Calculated properties

Crystal, Space group, Theory, Result
C₁₄H₁₃NO, Pc, r2SCAN+rVV10, hole mass (along b) 6.1 m_e; hole mass (at 12° from the normal to the bc plane) 6.7 m_e
Ni₅(Se₂O₅)₂(HSeO₃)₂Cl₄, C2/c, r2SCAN+U, hole mass (at 5° from c) 3.6 m_e; hole mass (at 5° from the normal to the bc plane) 11 m_e; hole mass (along b) 26 m_e
Mg₂MnF₆, P4₂/mnm, r2SCAN+U, hole mass (in the ab plane) 2.5 m_e
KHC₂O₄, P2₁/c, r2SCAN+rVV10, hole mass (at 22° from [101]) 1.1 m_e; hole mass (along b) 9.3 m_e; hole mass (at 6° from [10−1]) 34 m_e
rhombohedral KNbO3, R3m, DFT-r2SCAN, hole mass (in the ab plane) 2.0 m_e; hole mass (along c) 2.0 m_e
ordered WSe₁.₅S₀.₅, P6̄m2, r2SCAN+rVV10, hole mass (in the ab plane) 0.76 m_e; hole mass (along c) 1.1 m_e
K₂TlI₃, Immm, r2SCAN+rVV10, hole mass (along b) 0.33 m_e; hole mass (along a) 7.9 m_e; hole mass (along c) 32 m_e
C₂H₅Cu₂N₅O₅S, P2₁/c, r2SCAN+rVV10, hole mass (at 10° from a) 8.3 m_e; hole mass (along b) 16 m_e
C₁₆H₁₁N₄O₃Re, P1̄, r2SCAN+rVV10, hole mass (at 17° from a) 20 m_e; hole mass (at 6° from [1−11]) 37 m_e
V₄OF₁₁, P1̄, r2SCAN+U, hole mass (at 20° from b) 6.2 m_e; hole mass (at 13° from [1−10]) 6.7 m_e
RbAg₂SbCl₆, R3, r2SCAN+rVV10, hole mass (in the ab plane) 2.0 m_e; hole mass (along c) 1.5 m_e
Ca₃MnBr₈, R3̄m, r2SCAN+U+rVV10, hole mass (in the ab plane) 2.2 m_e; hole mass (along c) 1.6 m_e
Os2AsP3, Pm, DFT-r2SCAN, hole mass (at 5° from a) 0.84 m_e; hole mass (along b) 1.1 m_e; hole mass (at 5° from the normal to the ab plane) 1.7 m_e
NaICl₂, R3̄m, r2SCAN+rVV10, hole mass (in the ab plane) 1.5 m_e; hole mass (along c) 5.2 m_e
Sr₃Ta₂O₈, R3̄m, DFT-r2SCAN, hole mass (in the ab plane) 2.7 m_e; hole mass (along c) 4.5 m_e
ordered Rb₀.₅Na₀.₅InBr₂, P2/m, r2SCAN+rVV10, hole mass (at 5° from c) 1.2 m_e; hole mass (along b) 3.0 m_e; hole mass (at 5° from the normal to the bc plane) 4.4 m_e